DFT results

tetragonal BaSrCu2Se2F2 (space group P4mm, tetragonal), Se-site N, 1a site at (0, 0, 0.5)
functional: r2SCAN with HSE06 band edges
number of unpaired spins in charge state +1: 0.00
number of unpaired spins in charge state 0: 1
number of unpaired spins in charge state -1: 0.00